First-principles data

| compound | symmetry | functional | result |
|---|---|---|---|
| tetragonal PbSrHf<sub>2</sub>O<sub>6</sub> | No. 123 | AM05 | unit cell volume (Z = 1) 138.0 Å³; volume per atom 13.80 Å³ |
| HfSi2O6 | C2 | PBE+SOC | unit cell volume 291.7 Å³; number of atoms in the cell 18 |
| orthorhombic nickel monoboride | No. 63 | r²SCAN+rVV10 | cell volume (8 atoms) 62.80 Å³ |
| Mo<sub>6</sub>RbSe<sub>7</sub> | #148 | DFT-r2SCAN | unit-cell volume (hexagonal axes, 84 atoms) 2018 Å³ |
| tetragonal Pb<sub>3</sub>STe<sub>2</sub> | No. 139 | MACE-MPA-0 (machine-learned potential) | unit-cell volume 393.5 Å³; number of atoms in the cell 12 |
| BeHgGe2P4 | Ama2 | DFT-HSE06 | unit-cell volume (32 atoms) 631.3 Å³ |
| zinc-blende InSb | F-43m | DFT (LDA) | volume of the unit cell 268.3 Å³; number of formula units Z 4 |
| InTlBi2 | P3m1 | DFT-PBE | volume of the unit cell (Z = 1) 164.7 Å³ |
| La3Zr5N8 | R-3m | DFT-r2SCAN | unit cell volume (hexagonal axes, 48 atoms) 673.9 Å³ |
| orthorhombic Ag<sub>7</sub>In | No. 69 | rMS-RPBEl | volume of the conventional unit cell 568.7 Å³; number of formula units Z 4 |
| CaPt3Si2 | P6/mmm | BLYP | conventional cell volume 111.1 Å³; number of formula units Z 1 |
| Al2O3 | R-3 | DFT-PBEsol | unit-cell volume (hexagonal axes, 30 atoms) 272.8 Å³; volume per atom 9.094 Å³ |
| monoclinic Ti<sub>3</sub>VB<sub>4</sub> | No. 6 | PET-OMat-S (machine-learned potential) | volume of the unit cell 82.06 Å³; number of atoms in the cell 8 |
| alpha-chromium metal | - | DFT-PBE | conventional cell volume 23.02 Å³; number of atoms in the cell 2 |
| tetragonal CrNi<sub>2</sub>Ir | No. 139 | DFT-r2SCAN | conventional cell volume 95.84 Å³; number of formula units Z 2 |
| triclinic Rb<sub>2</sub>InBiBr<sub>5</sub>Cl | No. 1 | DFT-r2SCAN | unit-cell volume (Z = 1) 391.2 Å³ |
| orthorhombic copper diselenide | No. 58 | DFT-PBE | conventional cell volume 120.2 Å³; number of formula units Z 2 |
| monoclinic OsO(PO<sub>4</sub>) | No. 15 | DFT-r2SCAN | cell volume V (Z = 4) 344.7 Å³ |
| Ba3ZrTiSnO9 | Amm2 | rigid-ion Morse (force field) | unit-cell volume 416.0 Å³; number of atoms in the cell 30 |
| orthorhombic Ba<sub>5</sub>SrTiO<sub>8</sub> | No. 71 | DFT-r2SCAN | unit cell volume 588.2 Å³; number of formula units Z 2 |
| orthorhombic palladium disulfide | - | revTPSS | unit cell volume 236.8 Å³; number of formula units Z 4 |
| PdSbSe | P213 | DFT-r2SCAN | cell volume 260.9 Å³; number of atoms in the cell 12 |
| cubic potassium tantalum oxide | - | SCAN | unit cell volume (5 atoms) 63.22 Å³ |
| AlB2P3O12 | P1 | DFT-r2SCAN | unit cell volume 246.1 Å³; number of formula units Z 1 |
| lawrencite (FeCl2) | R-3m | HSEsol | volume of the conventional unit cell (hexagonal axes) 205.4 Å³; number of atoms in the cell 9; volume per atom 22.82 Å³ |
| yavapaiite-type BaMo(PO<sub>4</sub>)<sub>2</sub> | - | DFT-r2SCAN | cell volume 340.1 Å³; number of formula units Z 2 |
| orthorhombic MoWGe<sub>2</sub>Si<sub>2</sub> | No. 38 | DFT-r2SCAN | cell volume V (36 atoms) 511.5 Å³ |
| monoclinic AgSi<sub>2</sub>Bi<sub>2</sub>As | No. 9 | DFT-r2SCAN | unit-cell volume 672.7 Å³; number of atoms in the cell 24 |
| Ti2CuZn | I4/mmm | DFT-HSE06 | cell volume (Z = 2) 119.2 Å³; volume per atom 14.90 Å³ |
| monoclinic InGaS<sub>3</sub> | No. 9 | DFT-HSE06 | conventional cell volume (20 atoms) 497.8 Å³ |
| La2CoNiO6 | R-3 | DFT-r2SCAN | unit-cell volume (hexagonal axes) 340.3 Å³; number of formula units Z 3 |
| monoclinic ordered WSe<sub>1.5</sub>S<sub>0.5</sub> | No. 8 | PBE+D3(BJ) | cell volume (24 atoms) 463.6 Å³ |